{"compound": "(NH4)2Pd(C2O4)2·2H2O", "space_group": "P21/c, No. 14", "method": "r²SCAN+rVV10", "energy offset between the first and second valence bands [eV]": 0.00}
{"compound": "spinel zinc gallate", "system": "Zn-on-Ga antisite (Zn_Ga), optimal growth conditions for forming the defect", "method": "r²SCAN with HSE06 band edges", "remark": "further charges may be stable", "E_form (E_F at midgap) [eV]": 0.92}
{"compound": "SiGe3", "space_group": "R3m, No. 160", "system": "+3% biaxial strain parallel to (0001), zero out-of-plane strain", "method": "GFN1-xTB (tight binding)", "strain-induced change in total energy [meV per atom]": 20.59, "average in-plane stress (tensile positive) [GPa]": 4.204}
{"compound": "ScAgP2S6", "space_group": "P-31c, No. 163", "system": "Cl substitutional on S (Cl_S), optimal growth conditions for forming the defect", "method": "r²SCAN+rVV10 with HSE06 band edges", "E_form (E_F at midgap) [eV]": 1.51}
{"compound": "Cd3MgBa2Ge4", "space_group": "C222, No. 21", "system": "+1% equibiaxial strain in (001)", "method": "PBEsol", "lowest optical-branch frequency at the BZ center (negative for an imaginary mode) [cm^-1]": 31.04}
{"compound": "YLa4P5", "space_group": "I4/m, No. 87", "method": "r²SCAN+rVV10", "α_s (opaque sample) [%]": 66, "visible light transmittance of a 10 nm film [%]": 47, "width of the hyperbolic frequency range [eV]": 0.00, "average interband ε₂ between 800 and 2500 nm": 9.3}
{"compound": "SmKS2", "space_group": "R-3m, No. 166", "system": "(10-11) slab, a half-occupied layer of K termination above S", "method": "r²SCAN+rVV10", "K surface-atom displacement along the outward normal, referenced to the slab center [Å]": 0.04}
{"compound": "Nb4K2O11", "space_group": "P-1, No. 2", "method": "r²SCAN, harmonic", "minimum optical phonon frequency at q = 0 (r2SCAN, imaginary given as negative) [cm^-1]": -158, "highest q = 0 phonon frequency from the analytic part of the r2SCAN dynamical matrix [cm^-1]": 854, "lowest cell-doubling phonon frequency (r2SCAN, negative if imaginary) [cm^-1]": -153, "largest-magnitude imaginary frequency in the r2SCAN phonon spectrum (shown as negative, 0 if none) [cm^-1]": -158, "max. phonon freq. (r2SCAN) [cm^-1]": 875}
{"compound": "Na2LiN3H6", "space_group": "P42/m, No. 84", "system": "vanadium substitutional on Li", "method": "r²SCAN with HSE06 band edges", "remark": "further charges may be stable", "photoluminescence linewidth at 300 K for recombination of a valence-band hole with the defect in charge state +1 [eV]": 0.73}
{"compound": "Am3LaN4", "space_group": "Cmmm, No. 65", "method": "r2SCAN", "ε_2^inter(0.5 eV)": 33, "ε_2^inter(0.75 eV)": 20, "ε_2^inter(1 eV)": 13, "ε_2^inter(1.25 eV)": 8.7, "ε_2^inter(1.5 eV)": 6.1, "ε_2^inter(2 eV)": 6.3}
{"compound": "Sn4Ga2Mn6Y", "space_group": "P6/mmm, No. 191", "method": "r2SCAN", "L*": 80, "CIELAB a* (+ red, − green)": 0.00, "b* (CIELAB color)": 7, "C* value in CIELAB color space": 7}
{"compound": "NaInP2S6", "space_group": "Fdd2", "method": "r²SCAN+rVV10", "occupation n_5s per In atom": 0.9, "occupied In 5s band center relative to the valence band maximum [eV]": -5.79, "occupation n_5p per In atom": 1.6, "occupation n_3p per P atom": 2.9, "occupation n_3p per S atom": 4.6, "occupied S 3p band center relative to the valence band maximum [eV]": -2.01}
{"compound": "C4Cl3CoO4Ge", "space_group": "R3, No. 146", "system": "under 2 GPa pressure", "method": "rVV10", "remark": "without LO-TO splitting", "highest-frequency Γ mode without LO–TO splitting [cm^-1]": 2093}
{"compound": "Hg3Pb3SeTe5", "space_group": "Cm, No. 8", "method": "MACE-MPA-0 (machine-learned potential)", "remark": "without LO-TO splitting", "highest-frequency Γ mode without LO–TO splitting [cm^-1]": 134}
{"compound": "SiGe(110) (F-43m) with a Sc2C(01-11) (P-3m1) overlayer", "method": "r²SCAN+rVV10", "shortest distance across the interface [Å]": 1.90, "interfacial dipole [eV]": -1.58}
{"compound": "non-crystalline aluminum calcium oxynitride (Al0.8Ca0.2O1.298N0.068)", "method": "r²SCAN+rVV10", "remark": "a learned potential made the glass", "specific heat capacity in the harmonic approximation at 500 K [J/g·K]": 0.971, "specific heat capacity in the harmonic approximation at 600 K [J/g·K]": 1.02}